First-principles data

Q: What does r²SCAN give for TiRh8Sn2 (Immm)?
A: The wavelength at the reflectance minimum is 550 nm and the dip reflectivity R_dip is 62 %.